Computed values

| formula | space group | system | functional | formation enthalpy [eV] |
|---|---|---|---|---|
| YCdInS4 | No. 74 | V_{Cd} (q = 0) center, Cd-rich | r2SCAN meta-GGA | 4.41 |